Q: What does DFT (r2SCAN) give for Na2BaAu4 [I4/mmm]?
A: The energy above the ground-state hull is 17 meV/atom, the cohesive energy (E_coh) is 3.09 eV atom⁻¹, the DOS at EF is 0.20 per eV per atom, the Sommerfeld parameter γ from the bare DOS at EF is 3.22 mJ/(mol K²), the volumetric mass density is 10.02 g/cm³ and the SOC-corrected formation energy is -0.509 eV atom⁻¹.

Q: What does r2SCAN+rVV10 give for SrPuI4 [C2/m]?
A: The energy above the ground-state hull is 58 meV/atom, the cohesive energy (E_coh) is 3.54 eV atom⁻¹, the DOS at EF is 0.10 per eV per atom, the Sommerfeld parameter γ from the bare DOS at EF is 1.38 mJ/(mol K²), the volumetric mass density is 5.29 g/cm³ and the SOC-corrected formation energy is -1.562 eV atom⁻¹.

Q: What does DFT (r2SCAN) give for Zr3NiSi3 [C2/m]?
A: The energy above the ground-state hull is 0.0 meV/atom, the cohesive energy (E_coh) is 6.07 eV atom⁻¹, the DOS at EF is 0.44 per eV per atom, the Sommerfeld parameter γ from the bare DOS at EF is 7.28 mJ/(mol K²) and the volumetric mass density is 6.00 g/cm³.

Q: What does DFT (r2SCAN) give for pyrite-type ZnSe2?
A: The vibrational entropy at 50 K is 15.6 J/(mol K), the vibrational entropy at 100 K is 45.3 J/(mol K), the vibrational entropy at 200 K is 88.8 J/(mol K), the vibrational entropy at 298 K is 117.0 J/(mol K), the vibrational entropy at 600 K is 168.3 J/(mol K) and the vibrational entropy at 1000 K is 206.1 J/(mol K).

Q: What does DFT (r2SCAN) give for Cr6AlSi [Pm-3]?
A: The energy above the ground-state hull is 101 meV/atom, the cohesive energy (E_coh) is 3.69 eV atom⁻¹, the DOS at EF is 0.44 per eV per atom, the Sommerfeld parameter γ from the bare DOS at EF is 8.24 mJ/(mol K²) and the volumetric mass density is 6.14 g/cm³.

Task: estimate the r2SCAN+rVV10 result for amorphous As22Te66Se12 (remark: a learned potential made the glass).
Answer: vibrational contribution to the entropy at room temperature 5.85 k_B per atom and zero-point energy 19.2 meV/atom

Task: estimate the DFT (r2SCAN) result for Y4Fe3In16 [P4/mmm].
Answer: energy above the ground-state hull 75 meV/atom, cohesive energy (E_coh) 3.29 eV atom⁻¹, DOS at EF 0.40 per eV per atom, Sommerfeld parameter γ from the bare DOS at EF 21.8 mJ/(mol K²) and volumetric mass density 7.39 g/cm³

Task: estimate the DFT (r2SCAN) result for MnPtSi [Pnma].
Answer: energy above the ground-state hull 0.0 meV/atom, cohesive energy (E_coh) 5.19 eV atom⁻¹, DOS at EF 0.40 per eV per atom, Sommerfeld parameter γ from the bare DOS at EF 2.82 mJ/(mol K²), volumetric mass density 10.63 g/cm³ and SOC-corrected formation energy -0.655 eV atom⁻¹

Q: What does DFT (r2SCAN) give for NiMnTe [F-43m]?
A: The energy above the ground-state hull is 80 meV/atom, the cohesive energy (E_coh) is 3.71 eV atom⁻¹, the DOS at EF is 0.03 per eV per atom, the Sommerfeld parameter γ from the bare DOS at EF is 0.24 mJ/(mol K²), the volumetric mass density is 7.45 g/cm³ and the SOC-corrected formation energy is -0.316 eV atom⁻¹.

Q: What does DFT (r2SCAN) give for CuSn in which lead replaces 2 of 10 tin atoms?
A: The volume change relative to the constituent elements is -4.25 %, the heat of formation (ΔH_form) is -0.00859 eV/atom and the energy relative to the lowest-energy decomposition products is 0.033 eV/atom.

Q: What does DFT (r2SCAN) give for Y3Pt4Al7 [C2/m]?
A: The energy above the ground-state hull is 23 meV/atom, the cohesive energy (E_coh) is 5.39 eV atom⁻¹, the DOS at EF is 0.44 per eV per atom, the Sommerfeld parameter γ from the bare DOS at EF is 14.4 mJ/(mol K²), the volumetric mass density is 8.04 g/cm³ and the SOC-corrected formation energy is -1.080 eV atom⁻¹.

Task: estimate the r2SCAN+U result for MnRhTeO6 [P-31c].
Answer: Cv(50 K) 19.8 J/(mol K), Cv(100 K) 61.2 J/(mol K), Cv(200 K) 128.7 J/(mol K), Cv(298 K) 167.4 J/(mol K), Cv(600 K) 207.0 J/(mol K) and Cv(1000 K) 217.8 J/(mol K)

Q: What does DFT (r2SCAN) give for Nb4GaSnC2 [P-6m2]?
A: The energy above the ground-state hull is 9 meV/atom, the cohesive energy (E_coh) is 6.42 eV atom⁻¹, the DOS at EF is 0.45 per eV per atom, the Sommerfeld parameter γ from the bare DOS at EF is 8.40 mJ/(mol K²), the volumetric mass density is 8.00 g/cm³ and the SOC-corrected formation energy is -0.537 eV atom⁻¹.

Q: What does DFT (r2SCAN) give for B19 MoRh [Pmma]?
A: The minimum optical phonon frequency ω_min at the Γ point (imaginary modes negative) is 42.36 cm-1, the average linear thermal expansion coefficient at room temperature is 7.293 ppm/K, the mean Gruneisen parameter ⟨γ⟩ (300 K) is 2.290, the heat capacity Cp at room temperature is 48.70 J/(mol K) and the entropy at 298.15 K is 62.44 J/(mol K).

Q: What does PBEsol+DMFT give for RhNi2Co3 [P4/mmm]?
A: The electronic heat capacity coefficient is 110.94 mJ/(mol K²).

Task: estimate the DFT (r2SCAN) result for Ca2Pt4ZnGe3 [P-4m2].
Answer: energy above the ground-state hull 0.0 meV/atom, cohesive energy (E_coh) 4.84 eV atom⁻¹, DOS at EF 0.50 per eV per atom, Sommerfeld parameter γ from the bare DOS at EF 11.8 mJ/(mol K²), volumetric mass density 10.21 g/cm³ and SOC-corrected formation energy -0.823 eV atom⁻¹

Q: What does r2SCAN+rVV10 give for CrNbS4 [P2/m]?
A: The energy above the ground-state hull is 53 meV/atom, the cohesive energy (E_coh) is 4.83 eV atom⁻¹, the DOS at EF is 0.12 per eV per atom, the Sommerfeld parameter γ from the bare DOS at EF is 1.68 mJ/(mol K²) and the volumetric mass density is 3.85 g/cm³.

Task: estimate the DFT (r2SCAN) result for Ce2Ni12As7 [P-6].
Answer: energy above the ground-state hull 10 meV/atom, cohesive energy (E_coh) 4.54 eV atom⁻¹, DOS at EF 0.60 per eV per atom, Sommerfeld parameter γ from the bare DOS at EF 29.8 mJ/(mol K²) and volumetric mass density 8.58 g/cm³

Task: estimate the DFT (r2SCAN) result for Dy3InC [Pm-3m].
Answer: energy above the ground-state hull 0.0 meV/atom, DOS at EF 0.08 per eV per atom, Sommerfeld parameter γ from the bare DOS at EF 0.90 mJ/(mol K²) and volumetric mass density 8.65 g/cm³

Q: What does r2SCAN+rVV10 give for melt-quenched amorphous Ge23Te77 (at.%) (remark: a learned potential made the glass)?
A: The vibrational contribution to the entropy at room temperature is 5.85 k_B per atom and the zero-point energy is 19.2 meV/atom.

Q: What does PBEsol+DMFT give for Co2Cu2Al [I4/mmm]?
A: The electronic heat capacity coefficient is 27.815 mJ/(mol K²).

Task: estimate the DFT (r2SCAN) result for Ni2PdPtGe2 [P4mm].
Answer: energy above the ground-state hull 0.0 meV/atom, cohesive energy (E_coh) 4.88 eV atom⁻¹, DOS at EF 0.17 per eV per atom, Sommerfeld parameter γ from the bare DOS at EF 2.40 mJ/(mol K²), volumetric mass density 11.54 g/cm³ and SOC-corrected formation energy -0.397 eV atom⁻¹

Q: What does r2SCAN, quasi-harmonic to first order, at constant pressure, with the electrons' part, if any give for LaB2C [R-3m]?
A: The Cp(300 K) from r2SCAN is 68.4 J/(mol K).

Q: What does DFT (r2SCAN) give for Rb2AgCaF6 [P4/mmm]?
A: The energy above the ground-state hull is 16 meV/atom, the cohesive energy (E_coh) is 4.05 eV atom⁻¹, the DOS at EF is 0.11 per eV per atom, the Sommerfeld parameter γ from the bare DOS at EF is 2.6 mJ/(mol K²) and the volumetric mass density is 4.19 g/cm³.

Task: estimate the PBEsol+DMFT result for ScRh3C [Pm-3m].
Answer: electronic heat capacity coefficient 1.355 mJ/(mol K²)

Task: estimate the PET-OMAD-S (machine-learned potential) result for A15 Nb3Os [Pm-3n].
Answer: minimum optical phonon frequency ω_min at the Γ point (imaginary modes negative) 123.6 cm-1, average linear thermal expansion coefficient at room temperature 5.061 ppm/K, mean Gruneisen parameter ⟨γ⟩ (300 K) 1.349, heat capacity Cp at room temperature 95.56 J/(mol K) and entropy at 298.15 K 134.32 J/(mol K)

Task: estimate the r2SCAN, harmonic, at constant volume result for CoMn3N4 [C2/m].
Answer: molar heat capacity at constant volume at 298 K (harmonic, r²SCAN) 161.6 J/(mol K)

Task: estimate the DFT (r2SCAN) result for ScPt2In [P4/mmm].
Answer: energy above the ground-state hull 43 meV/atom, cohesive energy (E_coh) 5.43 eV atom⁻¹, DOS at EF 0.41 per eV per atom, Sommerfeld parameter γ from the bare DOS at EF 3.84 mJ/(mol K²), volumetric mass density 12.94 g/cm³ and SOC-corrected formation energy -0.943 eV atom⁻¹

Task: estimate the DFT (r2SCAN) result for Sc3Co2Ge7 [Cmmm].
Answer: energy above the ground-state hull 71 meV/atom, cohesive energy (E_coh) 4.49 eV atom⁻¹, DOS at EF 0.50 per eV per atom, Sommerfeld parameter γ from the bare DOS at EF 14.0 mJ/(mol K²) and volumetric mass density 6.31 g/cm³

Q: What does PBEsol+DMFT give for YFePdSi2 (1 0 0) [I-4m2] (film thickness 7.9 Å)?
A: The electronic heat capacity coefficient is 14.310 mJ/(mol K²).

Task: estimate the DFT (r2SCAN) result for Rb3Cd4F12 [Im-3m].
Answer: energy above the ground-state hull 10 meV/atom, cohesive energy (E_coh) 3.43 eV atom⁻¹, DOS at EF 0.31 per eV per atom, Sommerfeld parameter γ from the bare DOS at EF 14.1 mJ/(mol K²) and volumetric mass density 4.67 g/cm³

Q: What does DFT (r2SCAN) give for La2Pd4Pt2Ge [I4/mmm]?
A: The energy above the ground-state hull is 38 meV/atom, the cohesive energy (E_coh) is 5.27 eV atom⁻¹, the DOS at EF is 0.34 per eV per atom, the Sommerfeld parameter γ from the bare DOS at EF is 7.20 mJ/(mol K²), the volumetric mass density is 11.14 g/cm³ and the SOC-corrected formation energy is -0.861 eV atom⁻¹.